At the PBEsol level, Sr₂MnReO₆ (Fm3̄m) (at 16 GPa) (remark: doubtful) shows an atomic volume of 10.8 Å^3/atom.
According to r²SCAN+rVV10, C15H16N2O5 (P21) has an average Bader volume per C atom of 9.6 Å^3, an average Bader volume per H atom of 5.2 Å^3, an average Bader volume per O atom of 17.1 Å^3 and an average Bader volume per N atom of 10.1 Å^3.
According to r²SCAN+U, Cr₃O₅ (C2/c) has a C44 of 121 GPa, a C55 of 121 GPa, a C66 of 122 GPa, a C15 of 59.1 GPa, a C25 of 3.6 GPa and a C35 of -17.3 GPa.
At the r2SCAN level, SrZn₃ (Cmcm) shows an interband contribution to ε2 at 3 eV of 12 and an interband contribution to ε2 at 5 eV of 3.5.
According to r2SCAN, Zr5Zn2Bi (I4/mcm) has a free-carrier plasma frequency of 2.05 eV, a √⟨v_F²⟩ of 2.40 ×10⁵ m/s, a product of resistivity and mean free path of 31.1 ×10⁻¹⁶ Ω m², a min. plasma freq. of 1.99 eV, an ωp,max of 2.16 eV and a ρλ product along the best axis of 29.0 ×10⁻¹⁶ Ω m².
At the r²SCAN+rVV10 level, AlSi₃C₃NF (P3̄m1) shows an E_f of -0.96 eV per atom.
According to HSE06+D3, OsO4 (I-42m) (at 1 GPa) has a calculated minimum direct band gap of 4.730 eV.
According to r2SCAN, HfTi₂Pt₄Sb₄ (I4̄2m) (at 600 K) has an ω at 50% κph accumulation (100 nm grains) of 51 cm-1 and an ω at 90% κph accumulation (100 nm grains) of 105 cm-1.
At the r²SCAN+rVV10 level, C₁₀H₁₀BrF₆N₂P (P2₁/c) shows a zz component of the P electric-field-gradient tensor in its principal axis system of 0.50 ×10²¹ V/m², an EFG asymmetry (P) of 0.18, a zz component of the N electric-field-gradient tensor in its principal axis system of -2.65 ×10²¹ V/m², an EFG asymmetry (N) of 0.10, an absolute value of eQV_zz/h at the nitrogen nucleus of 1.31 MHz and a frequency of the uppermost N NQR line of 1.02 MHz.
According to r²SCAN + SOC, electrons in ThReB4 (Cmmm) (remark: The undoped crystal's own electrons and holes change the coefficient by 10 μV/K or more up to 10²¹ per cm³ at 300 K, up to 10²¹ at 600 K and up to 10²¹ at 900 K, and the second set's often at heavier doping and lower temperature too. Those values hang on the overlap, and on giving electrons and holes the same relaxation time. r2SCAN can close a real gap. HSE06 gives these bands no gap) has a maximum PF/τ at room temperature of 0.77 ×10¹⁰ W/(m K² s), a maximum PF/τ at 600 K of 1.8 ×10¹⁰ W/(m K² s) and a maximum PF/τ at 900 K of 2.8 ×10¹⁰ W/(m K² s).
According to r2SCAN, Ta₂MnRu (P4/mmm) has a Ta 5d partial density of states at the Fermi level per eV per Ta atom of 0.62, a Mn 3d partial density of states at the Fermi level per eV per Mn atom of 0.35 and a Ru 4d partial density of states at the Fermi level per eV per Ru atom of 0.88.
According to r²SCAN+rVV10, amorphous In₁₂.₇Sn₁₁.₄W₆Si₃.₃O₆₆.₆ (remark: a learned potential made the glass) has a density of 6.34 g/cm^3.